At the r²SCAN+rVV10 level, intermetallic NiPdZn10 [Imm2, No. 44] shows a unit cell volume of 319.2 Å³ and a number of atoms in the cell of 24.

According to PBEsol, intermetallic YMnNi4 [F-43m, No. 216] has a volume of the conventional unit cell (Z = 4) of 318.1 Å³.

According to r2SCAN, SnVSe2 (tin vanadium selenide) [P6_3/mmc, No. 194] has a conventional cell volume (Z = 2) of 180.9 Å³ and a volume per atom of 22.61 Å³.

At the r²SCAN+rVV10 level, B2ONH [Pnma, No. 62] shows a unit cell volume (20 atoms) of 189.0 Å³.

At the PBEsol level, Ti3Te4 (titanium telluride) [C2/m, No. 12] shows a volume of the unit cell (14 atoms) of 321.6 Å³.

According to r²SCAN+SOC, intermetallic Fr3RbCu4 [Pmmm, No. 47] has a cell volume V (Z = 1) of 316.9 Å³.

According to r2SCAN, Ca2Pt2Sn [Immm] has a cell volume of 225.9 Å³ and a number of atoms in the cell of 10.

According to r2SCAN, face-centered cubic titanium has a unit cell volume (4 atoms) of 69.36 Å³.

At the rev-vdW-DF2 level, gallium phosphide [P6_3/mmc, No. 194] shows a volume of the conventional unit cell (Z = 2) of 98.86 Å³ and a volume per atom of 24.72 Å³.

According to PET-OMat-S (machine-learned potential), FeCoGeSi [P2_1, No. 4] has a unit-cell volume (8 atoms) of 93.84 Å³.

According to r2SCAN, Ti3CrTe6 (titanium chromium telluride) [R-3, No. 148] has a volume of the conventional unit cell (hexagonal axes, 30 atoms) of 786.3 Å³.

According to PBE, SnPbGe2 (tin lead germanide) [Pmm2, No. 25] has a unit cell volume of 127.4 Å³ and a number of atoms in the cell of 4.

At the revTPSS level, GaAlNP [P-6m2] shows a conventional cell volume (Z = 1) of 61.32 Å³ and a volume per atom of 15.33 Å³.

At the MACE-MPA-0 (machine-learned potential) level, CeMnNiGe2 [I-4m2] shows a unit cell volume of 174.7 Å³ and a number of atoms in the cell of 10.

According to TPSS, hcp niobium has a cell volume V (2 atoms) of 36.74 Å³.

According to r2SCAN, Hf3Zr3RuBi2 [P-62m] has a conventional cell volume (9 atoms) of 200.0 Å³ and a volume per atom of 22.22 Å³.